Calculated properties

| formula | theory | minimum electron effective mass m*e,min over all directions [m_0] | largest eigenvalue of the electron effective-mass tensor [m_0] | me* (DOS) [m_0] | conduction band effective density of states Nc at room temperature [cm^-3] | mh* [m_0] | smallest principal hole effective mass [m_0] |
|---|---|---|---|---|---|---|---|
| alpha-stannous oxide | HSE06+SOC | 0.25 | 0.41 | 0.48 | 8.5e+18 | 1.3 | 0.73 |